Computed values

r2SCAN predicts that PrV2Al20 (space group Fd-3m) has a 11 component of the elastic stiffness tensor in Voigt notation of 176 GPa, a 12 component of the elastic stiffness tensor in Voigt notation of 60.6 GPa and a 44 component of the elastic stiffness tensor in Voigt notation of 67.7 GPa.
r2SCAN+U predicts that Ni2HfSnO6 (space group R3) has a 15 component of the elastic stiffness tensor in Voigt notation of -1.6 GPa.